Zn2Ba2Sb2O [P6_3/mmc, No. 194]
functional: r2SCAN+rVV10
cell volume per atom: 26.1 A^3/atom

SnAg2La2 [Immm, No. 71]
functional: DFT-r2SCAN
second-order elastic constant C44: 11.4 GPa
second-order elastic constant C55: 25.8 GPa
second-order elastic constant C66: 33.8 GPa